r2SCAN run on Dy3Cu4Sn4 in No. 71 finished: worst-axis ρ0λ = 50.8 ×10⁻¹⁶ Ω m²